formula & symmetry & theory & unit cell volume [Å³] & number of formula units Z \\
\hline
3C-SiC & F-43m & LAK & 83.27 & 4 \\